First-principles data

Sc₂MgTl intermetallic (Fm3̄m) was studied in PBEsol, where its total magnetic moment per atom equals 0.00 Bohr magnetons per atom.
ZnGeN₂ (R3̄m) (-1.2% biaxial strain in the (0001) plane) was studied in PBE, where its effective mass of electrons equals 0.37 mₑ.
LiFeVO₄ (lithium iron vanadium oxide) (Cmcm) was studied in r2SCAN, where its max. atomic moment equals 3.34 μB, its saturation magnetisation μ_0M_s equals 0.00 T and its energy of the lowest non-ferromagnetic order relative to the ferromagnetic state equals -9 meV per magnetic atom.
Nb₃WAl₂C₂ (niobium tungsten aluminum carbide) (P3m1) was studied in PBEsol, where its frequency of the lowest Γ-point optical mode (negative values denote imaginary frequencies) equals 77.16 cm-1, its phonon-induced electrical resistivity parallel to the basal plane at 300 K equals 12.72 μΩ cm, its c-axis ρe-ph at 300 K equals 92.50 μΩ cm, its electron-phonon coupling constant λ equals 0.308 and its electron mean free path (EMFP) at 300 K equals 8.666 nm.